(H₃O)UVO₆ in P2₁/c / r2SCAN with spin–orbit coupling / valence-band spin-splitting energy 0.00 meV / valence-band linear Rashba/Dresselhaus spin-splitting coefficient 0.00 eV Å / conduction-band spin splitting 0.00 meV / spin-splitting strength α in the conduction band 0.00 eV Å